Crystal & Symmetry & Method & Remark & Result \\
\hline
Sn$_{5}$Co$_{2}$Ce$_{4}$ & C2/m & DFT (r2SCAN) & - & energy above the convex hull 41 meV atom⁻¹; crystal binding energy relative to isolated atoms 4.37 eV atom⁻¹; electronic DOS g(E$_{F}$) 0.55 per eV per atom; bare Sommerfeld coefficient 14.3 mJ/(mol K²); mass per unit volume 7.50 g/cm^3; ΔE$_{f}$ with SOC -0.586 eV atom⁻¹ \\
amorphous Ge23Sb20S38Te19 & - & r2SCAN+rVV10 & a learned potential made the glass & lattice vibrational entropy at 300 K 4.70 k_B per atom; zero-point vibrational energy (ZPVE) 30.0 meV atom⁻¹ \\
GaAuSe$_{2}$ & I$\bar{4}$2m & r2SCAN+rVV10 & - & S$_{vib}$ at 50 K 31.6 J/(mol K); S$_{vib}$ at 100 K 70.8 J/(mol K); S$_{vib}$ at 200 K 127.2 J/(mol K); S$_{vib}$ at 298 K 164.4 J/(mol K); S$_{vib}$ at 600 K 232.4 J/(mol K); S$_{vib}$ at 1000 K 283.2 J/(mol K) \\
FeCuO$_{3}$ & R$\bar{3}$ & HSE06, harmonic, at constant volume & - & lattice heat capacity at 298 K from HSE06 harmonic phonons 94.5 J/(mol K) \\